Calculated properties

formula  space group  method  result
Li2PbZnO4 (lithium lead zinc oxide)  P2/m, No. 10  r2SCAN  nearest neighbours (Pb–O) 2.12 Å; nearest neighbours (Li–O) 2.15 Å; nearest neighbours (Zn–O) 2.15 Å
CoScO3  Pnma  r²SCAN+U  nearest neighbours (Co–O) 1.91 Å; nearest neighbours (Sc–O) 2.07 Å
Mg-In-Ga compound Mg7In2Ga  P3m1, No. 156  r2SCAN  nearest neighbours (Mg–In) 2.82 Å; nearest neighbours (Mg–Ga) 2.83 Å; nearest neighbours (Mg–Mg) 2.96 Å
Mn3SnO8 (manganese tin oxide)  P63mc, No. 186  r²SCAN+U  nearest neighbours (Mn–O) 1.90 Å; nearest neighbours (Sn–O) 2.02 Å
Y-Ni-Ag compound Y2NiAg  P4/mmm, No. 123  r2SCAN  nearest neighbours (Y–Ni) 2.94 Å; nearest neighbours (Y–Ag) 3.13 Å
Ca-Pt-Zn-In compound Ca2Pt4Zn3In  P-4m2, No. 115  r2SCAN  nearest neighbours (Pt–Zn) 2.46 Å; nearest neighbours (Pt–In) 2.65 Å; nearest neighbours (Ca–Zn) 3.17 Å
YSc2HfS6 (yttrium scandium hafnium sulfide)  R3, No. 146  r2SCAN  nearest neighbours (Hf–S) 2.55 Å; nearest neighbours (Sc–S) 2.55 Å; nearest neighbours (Y–S) 2.68 Å
CdZnO2  Cm  r2SCAN  nearest neighbours (Zn–O) 1.89 Å; nearest neighbours (Cd–O) 2.20 Å
Sc2Co5AlB2 (scandium cobalt aluminum boride)  P4/mbm, No. 127  r2SCAN  nearest neighbours (Co–B) 2.04 Å; nearest neighbours (Co–Al) 2.50 Å; nearest neighbours (Sc–B) 2.50 Å
Mg5MnS6 (magnesium manganese sulfide)  C2/m, No. 12  r2SCAN  nearest neighbours (Mg–S) 2.60 Å; nearest neighbours (Mn–S) 2.60 Å
TlPb2SbO6  C2/c  r2SCAN  nearest neighbours (Sb–O) 1.98 Å; nearest neighbours (Tl–O) 2.24 Å; nearest neighbours (Pb–O) 2.42 Å
VMo2Ge (vanadium molybdenum germanide)  P42/mmc, No. 131  r2SCAN  nearest neighbours (V–V) 2.40 Å; nearest neighbours (Mo–Mo) 2.44 Å; nearest neighbours (Mo–Ge) 2.70 Å
Fe-Pd-Zn compound Fe6Pd12Zn  R-3, No. 148  r2SCAN  nearest neighbours (Fe–Pd) 2.63 Å; nearest neighbours (Pd–Zn) 2.75 Å
Ba-Y-In compound Ba3YIn4  P4/mmm, No. 123  r2SCAN  nearest neighbours (In–In) 3.21 Å; nearest neighbours (Y–In) 3.29 Å; nearest neighbours (Ba–In) 3.64 Å
Li2PtCl6 (lithium platinum chloride)  Pnnm, No. 58  r2SCAN  nearest neighbours (Pt–Cl) 2.33 Å; nearest neighbours (Li–Cl) 2.48 Å
K2Au2NpSe4  C2/m  r²SCAN+rVV10  nearest neighbours (Au–Se) 2.58 Å; nearest neighbours (Np–Se) 2.84 Å; nearest neighbours (K–Se) 3.28 Å
CsFePuSe3  Cmcm  r²SCAN+rVV10  nearest neighbours (Fe–Se) 2.43 Å; nearest neighbours (Pu–Se) 2.87 Å; nearest neighbours (Cs–Se) 3.60 Å
quadruple perovskite BiCu3Cr4O12  Im-3, No. 204  r²SCAN+U  nearest neighbours (Cr–O) 1.93 Å; nearest neighbours (Cu–O) 1.96 Å; nearest neighbours (Bi–O) 2.57 Å
C1 Se3 Y4  I4/mmm, No. 139  r2SCAN  nearest neighbours (Y–C) 2.40 Å; nearest neighbours (Y–Se) 2.81 Å
La-Au-Sn compound La2AuSn8  P4/mmm, No. 123  r2SCAN  nearest neighbours (Au–Sn) 2.93 Å; nearest neighbours (La–Sn) 3.33 Å
La2Zn  C2/m  r2SCAN  nearest neighbours (Zn–Zn) 2.82 Å; nearest neighbours (La–Zn) 3.17 Å
Ti-V-Pd compound TiVPd  P4/nmm, No. 129  r2SCAN  nearest neighbours (V–V) 2.55 Å; nearest neighbours (Ti–Pd) 2.60 Å
Fe3Al  R-3m  r2SCAN  nearest neighbours (Fe–Al) 2.52 Å; nearest neighbours (Fe–Fe) 2.52 Å
Ta-Cr-Fe compound Ta6CrFe5  Cmmm, No. 65  r2SCAN  nearest neighbours (Ta–Fe) 2.64 Å; nearest neighbours (Ta–Cr) 2.65 Å
La6RhO12 (lanthanum rhodium oxide)  R-3, No. 148  r2SCAN  nearest neighbours (Rh–O) 1.96 Å; nearest neighbours (La–O) 2.33 Å
Sr-Zr-Pt-Ga compound Sr2ZrPt4Ga3  P-4m2, No. 115  r2SCAN  nearest neighbours (Pt–Ga) 2.54 Å; nearest neighbours (Zr–Pt) 2.69 Å; nearest neighbours (Sr–Ga) 3.28 Å
Gd4OsCl4 (gadolinium osmium chloride)  C2/c, No. 15  r²SCAN+rVV10  nearest neighbours (Gd–Cl) 2.83 Å; nearest neighbours (Gd–Os) 2.90 Å
Pt1 Se2 Te1 Y4  P2/m, No. 10  r²SCAN+rVV10  nearest neighbours (Y–Pt) 2.81 Å; nearest neighbours (Y–Se) 2.85 Å; nearest neighbours (Y–Te) 3.02 Å
Cl1 O3 Ra2 Y1  P4/nmm, No. 129  r2SCAN  nearest neighbours (Y–O) 2.14 Å; nearest neighbours (Ra–O) 2.64 Å; nearest neighbours (Y–Cl) 3.13 Å
In2 S3 Si1  P-1, No. 2  r²SCAN+rVV10  nearest neighbours (Si–S) 2.08 Å; nearest neighbours (In–S) 2.82 Å
YPt3Si (yttrium platinum silicide)  P4mm, No. 99  r2SCAN  nearest neighbours (Pt–Si) 2.26 Å; nearest neighbours (Y–Pt) 2.96 Å
RbMnRhCl6 (rubidium manganese rhodium chloride)  P312, No. 149  r²SCAN+U+rVV10  nearest neighbours (Rh–Cl) 2.35 Å; nearest neighbours (Mn–Cl) 2.53 Å; nearest neighbours (Rb–Cl) 3.23 Å